Simulation summary

[DFT (PBEsol)] AlPtCu₂ (No. 10): cell volume (Z = 1) = 51.86 Å³
[DFT (PBEsol)] Ta₂PdAu₃ (No. 99): unit-cell volume = 99.41 Å³, number of formula units Z = 1
[r2SCAN+rVV10] Cs2YbI2F2 (I4/mmm): conventional cell volume (14 atoms) = 435.1 Å³
[DFT (r2SCAN)] Sc₅SiTe₅ (No. 12): volume of the conventional unit cell (Z = 2) = 583.7 Å³, volume per atom = 26.53 Å³
[DFT (r2SCAN)] BaNdAl₃O₇ (No. 35): unit cell volume = 670.6 Å³, number of atoms in the cell = 48, volume per atom = 13.97 Å³
[rev-vdW-DF2] AlB₃N₂P₂ (No. 156): unit cell volume (8 atoms) = 110.7 Å³, volume per atom = 13.84 Å³
[PET-OMat-S (machine-learned potential)] Cu₂CdTiTe₄ (No. 121): cell volume V = 472.7 Å³, number of atoms in the cell = 16
[DFT (r2SCAN)] Ti₄Re₃Ni (No. 123): conventional cell volume (Z = 1) = 117.1 Å³, volume per atom = 14.64 Å³
[DFT (PBE)] Si4GeSn3 (Pm): cell volume V = 210.0 Å³, number of formula units Z = 1, volume per atom = 26.25 Å³
[rSCAN] TaMoN₂ (No. 194): unit cell volume = 82.80 Å³, number of formula units Z = 2
[r2SCAN+rVV10] Bi₉Te (No. 160): unit cell volume (hexagonal axes) = 1043 Å³, number of atoms in the cell = 30
[r2SCAN+D4] HS₂O₄F₃ (No. 2): unit cell volume = 249.2 Å³, number of atoms in the cell = 20